orthorhombic CsKMgH4 (space group #63) / DFT (r2SCAN) / ⟨V_Bader⟩(Cs): 36.7 Å^3 / ⟨V_Bader⟩(K): 23.0 Å^3 / ⟨V_Bader⟩(Mg): 6.3 Å^3 / ⟨V_Bader⟩(H): 14.9 Å^3